PBEsol predicts that monoclinic YScNb₂O₈ (space group P2) has a unit-cell volume (12 atoms) of 138.8 Å³ and a volume per atom of 11.57 Å³.
r2SCAN+rVV10 predicts that Ba3PtPd4Au4 (space group P2) has a unit-cell volume of 507.8 Å³ and a number of atoms in the cell of 24.
MACE-MPA-0 (machine-learned potential) predicts that CoNiCu (space group P3m1) has a unit-cell volume of 33.77 Å³ and a number of atoms in the cell of 3.
PBE predicts that rock-salt indium nitride has a unit-cell volume (8 atoms) of 103.8 Å³.
HSEsol predicts that Yb2PdAuSb2 (space group P-4m2) has a unit-cell volume of 145.4 Å³ and a number of atoms in the cell of 6.
r2SCAN+U predicts that Mn16SnSi15O48 (space group P1) has a unit-cell volume of 929.6 Å³, a number of formula units Z of 1 and a volume per atom of 11.62 Å³.
PBEsol gives cubic Sc₃BiN (space group Pm3̄m) a unit-cell volume (Z = 1) of 88.04 Å³.
r2SCAN gives orthorhombic Ti₂TaAl₃ (space group Cmmm) a unit-cell volume (Z = 2) of 193.9 Å³ and a volume per atom of 16.16 Å³.
r2SCAN gives rhombohedral Ba₄N₂HCl (space group R3̄m) a unit-cell volume (hexagonal axes) of 621.3 Å³ and a number of atoms in the cell of 24.
PBE gives cubic lithium arsenide (space group Fm3̄m) a unit-cell volume of 233.1 Å³ and a number of atoms in the cell of 16.
PBE predicts that tetragonal WMoSi₄ (space group P4/mmm) has a unit-cell volume of 81.79 Å³ and a number of formula units Z of 1.
PBEsol predicts that cubic Ti₆Ga₂BC (space group Fm3̄m) has a unit-cell volume (40 atoms) of 576.3 Å³.